Simulation summary

formula, space group, system, method, remark, magnetic moment per atom [μ_B/atom]
GdMgCu2, Fm-3m, -, GGA-PBE, -, 0.00
Mn2MoF7, P-1, -, r2SCAN+U, -, 0.00
VSb2, I4/mcm, using the TiSb2 cell parameters, r²SCAN, -, 0.33
Li2SiP2, I-42d, -, HSE, -, 0.00
Th4CuAl7, Fmm2, -, r²SCAN, -, 0.00
CsBi3F10, Fm-3m, -, HSE, -, 0.00
Bi2HgSnF5, P-1, -, r²SCAN, -, 0.00
YNi3Zn2, P6/mmm, -, r2SCAN+rVV10, -, 0.00
NaCuCl2, I-42d, -, GGA-PBE, -, 0.00
LuZr3, Pm-3m, -, r²SCAN, -, 0.00
ordered Mg0.5Hg0.5Pt, P4/mmm, -, r²SCAN, -, 0.00
Mn6ZnGe, P4/mmm, -, GGA-PBE, not the ground state, 1.29
NaMoO2(IO4), P21212, -, r2SCAN+rVV10, -, 0.00
Na3As, Fm-3m, -, r²SCAN, -, 0.00
GdBi3O6, P2/c, -, r2SCAN+rVV10, -, 0.00
Th3ScSn3Bi, R3m, -, r²SCAN, -, 0.00
La2Ir3Ge, R-3m, -, GGA-PBE, -, 0.00
TiTeS, P3m1, -, r2SCAN+D4, -, 0.00
Ba4Sn3, I-43d, -, r2SCAN+rVV10, -, 0.00
ScMo2N4, Pnnm, -, r²SCAN, -, 0.00
LiSbTeO6, R3, -, vdW-DF-cx, -, 0.00
NaNb2O4, F-43m, -, r²SCAN, -, 0.00
MgWB4, Cmmm, -, r²SCAN, -, 0.00
Na3AlN2, Ibam, -, GGA-PBE, -, 0.00